{"compound": "NaAgCrO4", "space_group": "I-4", "method": "SCAN0", "theoretical E_g [eV]": 3.99}